When Ba₂(ClO₂)₄·7H₂O in C2/c is calculated with r2SCAN+rVV10, the elastic constant (C44) is 15.5 GPa, the elastic constant (C55) is 17.3 GPa, the elastic constant (C66) is 16.5 GPa, the elastic constant (C15) is -2.0 GPa, the elastic constant (C25) is -2.0 GPa and the elastic constant (C35) is -0.6 GPa. We ran DFT-r2SCAN on RuIr₆Ga in P4/mmm and found that its elastic constant (C11) is 536 GPa, its elastic constant (C12) is 236 GPa, its elastic constant (C13) is 233 GPa, its elastic constant (C33) is 511 GPa, its elastic constant (C44) is 188 GPa and its elastic constant (C66) is 233 GPa. When C₁₆H₆O₈Pb₂ in C2/m is calculated with r2SCAN+rVV10, the elastic constant (C11) is 47.1 GPa, the elastic constant (C12) is 15.8 GPa, the elastic constant (C13) is 19.7 GPa, the elastic constant (C22) is 55.8 GPa, the elastic constant (C23) is 13.2 GPa and the elastic constant (C33) is 130 GPa. We ran DFT-r2SCAN on RhGaGe₂ in Cmcm and found that its elastic constant (C44) is 67.3 GPa, its elastic constant (C55) is 56.7 GPa and its elastic constant (C66) is 44.7 GPa. When CsTl in Fddd is calculated with DFT-r2SCAN, the elastic constant (C11) is 18.9 GPa, the elastic constant (C12) is 5.8 GPa, the elastic constant (C13) is 3.6 GPa, the elastic constant (C22) is 24.2 GPa, the elastic constant (C23) is 5.6 GPa and the elastic constant (C33) is 18.8 GPa. We ran DFT-r2SCAN on Y₂Al₂Ge₃ in C2/m and found that its elastic constant (C46) is 14.4 GPa. We ran r2SCAN+U+rVV10 on Co₃CrO₈ in C2/m and found that its elastic constant (C44) is 90.7 GPa, its elastic constant (C55) is 41.9 GPa, its elastic constant (C66) is 26.1 GPa, its elastic constant (C15) is 9.1 GPa, its elastic constant (C25) is 37.6 GPa and its elastic constant (C35) is 80.4 GPa. When Fe₂NiGaN in P4/mmm is calculated with DFT-r2SCAN, the elastic constant (C11) is 344 GPa, the elastic constant (C12) is 78.3 GPa, the elastic constant (C13) is 103 GPa, the elastic constant (C33) is 351 GPa, the elastic constant (C44) is 77.2 GPa and the elastic constant (C66) is 73.0 GPa. When silver chromium diselenide in R3m is calculated with DFT-r2SCAN (remark: elastically unstable), the elastic constant (C11) is 123 GPa, the elastic constant (C12) is 45.9 GPa, the elastic constant (C13) is 54.1 GPa, the elastic constant (C33) is 117 GPa, the elastic constant (C44) is -16.9 GPa and the elastic constant (C14) is -1.3 GPa. We ran DFT-r2SCAN on La2AlGe2 in C2/m and found that its elastic constant (C46) is 5.7 GPa. When La3Ag3Zn8 in Immm is calculated with DFT-r2SCAN, the elastic constant (C44) is 33.1 GPa, the elastic constant (C55) is 5.8 GPa and the elastic constant (C66) is 40.3 GPa. When Y₈GeAs₄S₃ in R3̄m is calculated with DFT-r2SCAN, the elastic constant (C11) is 158 GPa, the elastic constant (C12) is 40.9 GPa, the elastic constant (C13) is 53.9 GPa, the elastic constant (C33) is 143 GPa, the elastic constant (C44) is 71.1 GPa and the elastic constant (C14) is -18.1 GPa. When calcium pyroniobate in P1̄ is calculated with DFT-r2SCAN, the elastic constant (C44) is 24.2 GPa, the elastic constant (C55) is 28.4 GPa, the elastic constant (C66) is 47.0 GPa, the elastic constant (C14) is 6.7 GPa, the elastic constant (C15) is -11.7 GPa and the elastic constant (C16) is -13.2 GPa. When Y₃RuIn in Fmmm is calculated with DFT-r2SCAN, the elastic constant (C11) is 145 GPa, the elastic constant (C12) is 42.1 GPa, the elastic constant (C13) is 45.5 GPa, the elastic constant (C22) is 94.2 GPa, the elastic constant (C23) is 36.5 GPa and the elastic constant (C33) is 104 GPa. When Mg₃MoN₃ in Cmcm is calculated with DFT-r2SCAN, the elastic constant (C11) is 259 GPa, the elastic constant (C12) is 89.7 GPa, the elastic constant (C13) is 95.7 GPa, the elastic constant (C22) is 55.1 GPa, the elastic constant (C23) is 41.5 GPa and the elastic constant (C33) is 201 GPa. We ran DFT-r2SCAN on aluminum orthotantalate in Cmmm and found that its elastic constant (C11) is 647 GPa, its elastic constant (C12) is 36.4 GPa, its elastic constant (C13) is 90.5 GPa, its elastic constant (C22) is 360 GPa, its elastic constant (C23) is 195 GPa and its elastic constant (C33) is 552 GPa.